DFT results

Task: estimate the r2SCAN+rVV10 result for monoclinic BiSbTe₃ in P2/m.
Answer: cell volume 340.0 Å³ and number of formula units Z 2

Task: estimate the DFT-PBEsol result for Cs4ZrGeCl12 in R-3m.
Answer: cell volume (hexagonal axes, Z = 3) 1634 Å³

Task: estimate the DFT-HSE06 result for orthorhombic CeFeGe₂ in Cmcm.
Answer: volume of the conventional unit cell (Z = 4) 282.1 Å³

Task: estimate the r2SCAN+rVV10 result for Na2TlSbSe3 in P213.
Answer: unit cell volume 782.6 Å³ and number of atoms in the cell 28

Task: estimate the DFT-PBEsol result for tetragonal AuIn in P4/mmm.
Answer: unit-cell volume (2 atoms) 40.09 Å³

Q: What does DFT-r2SCAN give for Ta2Ge in I4/mcm?
A: The unit cell volume (Z = 4) is 200.6 Å³.

Task: estimate the DFT-PBE result for tetragonal Zr₅SiN₈ in I-4.
Answer: cell volume V 380.8 Å³, number of formula units Z 2 and volume per atom 13.60 Å³

Q: What does DFT-r2SCAN give for orthorhombic palladium diselenide in Pbca?
A: The cell volume (Z = 4) is 277.1 Å³.

Q: What does r2SCAN+rVV10 give for HgB2S4 in I-4?
A: The volume of the conventional unit cell (14 atoms) is 239.0 Å³ and the volume per atom is 17.07 Å³.

Task: estimate the PBE+D3 result for Al4As3Sb in Amm2.
Answer: cell volume 395.2 Å³, number of formula units Z 2 and volume per atom 24.70 Å³

Task: estimate the DFT-r2SCAN result for orthorhombic Ce₂O₂Cl₅ in Cmmm.
Answer: unit cell volume (18 atoms) 487.7 Å³

Task: estimate the PET-OMAD-S (machine-learned potential) result for A7 elemental antimony.
Answer: unit cell volume (hexagonal axes, 6 atoms) 178.6 Å³

Task: estimate the DFT-r2SCAN result for orthorhombic NaLi₂F₃ in Immm.
Answer: volume of the conventional unit cell 117.2 Å³ and number of atoms in the cell 12

Q: What does r2SCAN+rVV10 give for hexagonal Y₁₀Tl₃Sb₃ in P-62m?
A: The unit cell volume is 450.7 Å³ and the number of atoms in the cell is 16.

Task: estimate the DFT-r2SCAN result for hexagonal Ca₂Mg₆Y in P6/mmm.
Answer: volume of the unit cell (Z = 1) 251.9 Å³

Task: estimate the DFT-r2SCAN result for rhombohedral dipotassium magnesium dicarbonate in R-3m.
Answer: unit-cell volume (hexagonal axes, Z = 3) 395.3 Å³

Task: estimate the DFT-r2SCAN result for hexagonal Ca₃Co(CN)₃ in P6₃/m.
Answer: unit cell volume 303.0 Å³, number of formula units Z 2 and volume per atom 15.15 Å³

Q: What does DFT-r2SCAN give for tetragonal AgZnF₃ in P4/mbm?
A: The conventional cell volume is 123.8 Å³ and the number of atoms in the cell is 10.

Task: estimate the r2SCAN+D3(BJ)-ATM result for cubic Na₆OTe₂ in Fm-3m.
Answer: cell volume V (36 atoms) 865.6 Å³

Task: estimate the DFT-r2SCAN result for HfTa2B4 in Immm.
Answer: volume of the unit cell 148.8 Å³ and number of formula units Z 2

Task: estimate the HSE06+D3 result for chalcopyrite Ga2AsP in I-42d.
Answer: cell volume V 333.3 Å³ and number of formula units Z 4

Task: estimate the DFT-PBE result for orthorhombic samarium tantalum oxynitride in P2₁2₁2₁.
Answer: unit cell volume 259.0 Å³ and number of atoms in the cell 20

Q: What does PET-OMAD-S (machine-learned potential) give for B5N3PAs in Imm2?
A: The volume of the conventional unit cell is 165.0 Å³ and the number of atoms in the cell is 20.

Q: What does rev-vdW-DF2 give for n = 2 Ruddlesden–Popper Sr₃Ti₂O₇?
A: The conventional cell volume (24 atoms) is 310.6 Å³.

Task: estimate the HISS result for monoclinic SnSi₄Ge₂C in Cm.
Answer: unit-cell volume (16 atoms) 302.2 Å³

Task: estimate the DFT-r2SCAN result for Na3AuSe2 in R-3c.
Answer: unit cell volume (hexagonal axes) 928.4 Å³ and number of atoms in the cell 36

Task: estimate the rMS-RPBEl result for cubic CaYCd₂ in Fm-3m.
Answer: unit cell volume (Z = 4) 436.9 Å³

Task: estimate the PET-OMat-S (machine-learned potential) result for tetrataenite (FeNi).
Answer: cell volume V (2 atoms) 22.39 Å³ and volume per atom 11.19 Å³

Task: estimate the DFT-r2SCAN result for trigonal Ti₃VAl₂C₂ in P3m1.
Answer: cell volume V 106.3 Å³, number of formula units Z 1 and volume per atom 13.29 Å³

Q: What does r2SCAN+rVV10 give for MgPNS2 in Cmc21?
A: The conventional cell volume is 399.8 Å³ and the number of atoms in the cell is 20.

Q: What does DFT-r2SCAN give for tetragonal MgZn₃Se₄ in I-42m?
A: The cell volume V is 377.6 Å³ and the number of formula units Z is 2.

Q: What does DFT-r2SCAN give for tetragonal Cu₅AgBe₃Al in P4mm?
A: The unit-cell volume is 112.0 Å³ and the number of atoms in the cell is 10.